DFT results

* CoB (space group Pnma): DFT (PBEsol) volume of the conventional unit cell (8 atoms) 60.14 Å³, volume per atom 7.518 Å³
* rhombohedral Sb2Te3 (space group R-3m): PBEsol+D3(BJ) volume of the conventional unit cell (hexagonal axes, 15 atoms) 459.1 Å³, volume per atom 30.61 Å³
* intermetallic Tm₅Co₂Bi (space group #140): DFT (PBE) volume of the conventional unit cell (32 atoms) 773.8 Å³, volume per atom 24.18 Å³
* Ba₂CrPaS₆ (barium chromium protactinium sulfide) (space group #14): r2SCAN meta-GGA volume of the conventional unit cell (Z = 2) 491.8 Å³
* intermetallic LaLu₂In (space group #123): DFT (PBEsol) volume of the conventional unit cell 110.4 Å³, number of formula units Z 1, volume per atom 27.59 Å³
* intermetallic HfTaRe (space group #74): r2SCAN meta-GGA volume of the conventional unit cell 221.0 Å³, number of formula units Z 4, volume per atom 18.42 Å³
* Ba₂N (barium nitride) (space group #166): r2SCAN+rVV10 volume of the conventional unit cell (hexagonal axes, Z = 3) 312.2 Å³, volume per atom 34.69 Å³
* RuBi₂FeO₆ (ruthenium bismuth iron oxide) (space group #146): PET-OMat-S (machine-learned potential) volume of the conventional unit cell (hexagonal axes, Z = 3) 397.0 Å³, volume per atom 13.23 Å³